Q: What does r2SCAN give for CaIrRh (space group Imma)?
A: The colour CIELAB (L*) is 87, the colour CIELAB (a*) is 2, the colour CIELAB (b*) is 1 and the colour CIELAB (C*) is 2.

Task: estimate the r2SCAN result for ScZnZr<sub>4</sub> (space group C2/c).
Answer: colour CIELAB (L*) 81, colour CIELAB (a*) 1, colour CIELAB (b*) 3 and colour CIELAB (C*) 3

Task: estimate the r2SCAN+U result for AtNiO<sub>6</sub>Tl (space group P312).
Answer: colour CIELAB (L*) 53, colour CIELAB (a*) 0.00, colour CIELAB (b*) -2 and colour CIELAB (C*) 2

Q: What does r2SCAN+rVV10 give for Ba<sub>2</sub>PtSb<sub>2</sub> (space group C2/m)?
A: The colour CIELAB (L*) is 68, the colour CIELAB (a*) is 1, the colour CIELAB (b*) is 1 and the colour CIELAB (C*) is 1.

Q: What does r2SCAN give for AgCaLaMg (space group F-43m)?
A: The colour CIELAB (L*) is 77, the colour CIELAB (a*) is -8, the colour CIELAB (b*) is 7 and the colour CIELAB (C*) is 10.

Task: estimate the r2SCAN result for GaMn<sub>3</sub>N (space group Pm-3m).
Answer: colour CIELAB (L*) 72, colour CIELAB (a*) 2, colour CIELAB (b*) 0.00 and colour CIELAB (C*) 2

Q: What does r2SCAN give for BBa<sub>2</sub>Pt<sub>6</sub>Zn (space group R-3m)?
A: The colour CIELAB (L*) is 77, the colour CIELAB (a*) is 1, the colour CIELAB (b*) is 2 and the colour CIELAB (C*) is 2.

Task: estimate the r2SCAN result for BaGa<sub>2</sub>Mg (space group P2<sub>1</sub>/m).
Answer: colour CIELAB (L*) 77, colour CIELAB (a*) 2, colour CIELAB (b*) -3 and colour CIELAB (C*) 4

Q: What does r2SCAN give for LaMgNi2 (space group Pnma)?
A: The colour CIELAB (L*) is 81, the colour CIELAB (a*) is 0.00, the colour CIELAB (b*) is 1 and the colour CIELAB (C*) is 1.

Task: estimate the r2SCAN+rVV10 result for Ba<sub>3</sub>OSi (space group Pm-3m).
Answer: colour CIELAB (L*) 69, colour CIELAB (a*) -3, colour CIELAB (b*) 9 and colour CIELAB (C*) 9

Q: What does r2SCAN give for Ag<sub>2</sub>Mg<sub>6</sub>Rh (space group P-3m1)?
A: The colour CIELAB (L*) is 88, the colour CIELAB (a*) is 0.00, the colour CIELAB (b*) is -1 and the colour CIELAB (C*) is 1.

Q: What does r2SCAN give for Bi<sub>2</sub>In<sub>7</sub>Sn<sub>3</sub> (space group P2/m)?
A: The colour CIELAB (L*) is 93, the colour CIELAB (a*) is 0.00, the colour CIELAB (b*) is 0.00 and the colour CIELAB (C*) is 1.

Task: estimate the r2SCAN result for InPt<sub>5</sub>Zn<sub>4</sub> (space group P4/mmm).
Answer: colour CIELAB (L*) 78, colour CIELAB (a*) 1, colour CIELAB (b*) 9 and colour CIELAB (C*) 9

Q: What does r2SCAN+rVV10 give for GeAsTe2 (space group Pmmm)?
A: The colour CIELAB (L*) is 94, the colour CIELAB (a*) is 1, the colour CIELAB (b*) is 0.00 and the colour CIELAB (C*) is 1.

Q: What does r2SCAN give for CaCuIn (space group Pnma)?
A: The colour CIELAB (L*) is 83, the colour CIELAB (a*) is 0.00, the colour CIELAB (b*) is 1 and the colour CIELAB (C*) is 1.

Q: What does r2SCAN give for Y4Ru2Cu (space group R-3m)?
A: The colour CIELAB (L*) is 79, the colour CIELAB (a*) is 0.00, the colour CIELAB (b*) is 6 and the colour CIELAB (C*) is 6.

Task: estimate the r2SCAN+rVV10 result for AuBi (space group Fm-3m).
Answer: colour CIELAB (L*) 92, colour CIELAB (a*) 0.00, colour CIELAB (b*) -2 and colour CIELAB (C*) 2

Q: What does r2SCAN give for MgRu<sub>2</sub>V (space group P4/mmm)?
A: The colour CIELAB (L*) is 81, the colour CIELAB (a*) is 1, the colour CIELAB (b*) is -2 and the colour CIELAB (C*) is 2.

Task: estimate the r2SCAN result for Au<sub>4</sub>LaPd<sub>2</sub> (space group I4/mmm).
Answer: colour CIELAB (L*) 77, colour CIELAB (a*) 3, colour CIELAB (b*) 4 and colour CIELAB (C*) 5

Q: What does r2SCAN give for Ca<sub>8</sub>Pd<sub>6</sub>Sr (space group R-3)?
A: The colour CIELAB (L*) is 79, the colour CIELAB (a*) is 2, the colour CIELAB (b*) is 10 and the colour CIELAB (C*) is 11.

Task: estimate the r2SCAN+rVV10 result for Ga<sub>2</sub>Se<sub>4</sub>Yb (space group Cccm).
Answer: colour CIELAB (L*) 56, colour CIELAB (a*) 0.00, colour CIELAB (b*) -4 and colour CIELAB (C*) 4

Q: What does r2SCAN give for GeRu<sub>5</sub>Sc<sub>2</sub>Si<sub>2</sub> (space group P4/mbm)?
A: The colour CIELAB (L*) is 73, the colour CIELAB (a*) is 1, the colour CIELAB (b*) is -5 and the colour CIELAB (C*) is 5.

Task: estimate the r2SCAN result for BaAgAu2 (space group R-3m).
Answer: colour CIELAB (L*) 77, colour CIELAB (a*) 3, colour CIELAB (b*) 13 and colour CIELAB (C*) 13

Task: estimate the r2SCAN result for MnRh<sub>3</sub> (space group Pm-3m).
Answer: colour CIELAB (L*) 88, colour CIELAB (a*) 2, colour CIELAB (b*) 3 and colour CIELAB (C*) 4

Q: What does r2SCAN+rVV10 give for Br<sub>2</sub>La<sub>4</sub>OsPt (space group P2/m)?
A: The colour CIELAB (L*) is 62, the colour CIELAB (a*) is 4, the colour CIELAB (b*) is -7 and the colour CIELAB (C*) is 8.

Task: estimate the r2SCAN result for AuPd<sub>8</sub>Sc<sub>2</sub> (space group C2/m).
Answer: colour CIELAB (L*) 80, colour CIELAB (a*) 1, colour CIELAB (b*) 1 and colour CIELAB (C*) 2

Task: estimate the r2SCAN result for CoGe<sub>3</sub>Zr (space group Cmmm).
Answer: colour CIELAB (L*) 77, colour CIELAB (a*) 0.00, colour CIELAB (b*) 1 and colour CIELAB (C*) 1

Task: estimate the r2SCAN result for Ba<sub>3</sub>In<sub>11</sub> (space group Immm).
Answer: colour CIELAB (L*) 84, colour CIELAB (a*) 0.00, colour CIELAB (b*) -2 and colour CIELAB (C*) 2

Q: What does r2SCAN give for Ag<sub>2</sub>AlGa (space group Pmm2)?
A: The colour CIELAB (L*) is 88, the colour CIELAB (a*) is 2, the colour CIELAB (b*) is -1 and the colour CIELAB (C*) is 2.

Task: estimate the r2SCAN result for Cu<sub>2</sub>Pd<sub>2</sub>Pt<sub>5</sub> (space group C2/m).
Answer: colour CIELAB (L*) 87, colour CIELAB (a*) 1, colour CIELAB (b*) 4 and colour CIELAB (C*) 4

Q: What does r2SCAN give for Ga<sub>2</sub>IrSc<sub>2</sub> (space group P4/mbm)?
A: The colour CIELAB (L*) is 74, the colour CIELAB (a*) is -1, the colour CIELAB (b*) is -1 and the colour CIELAB (C*) is 2.

Task: estimate the r2SCAN+rVV10 result for PtSe<sub>2</sub>Te<sub>2</sub> (space group C2/m).
Answer: colour CIELAB (L*) 74, colour CIELAB (a*) 1, colour CIELAB (b*) 5 and colour CIELAB (C*) 5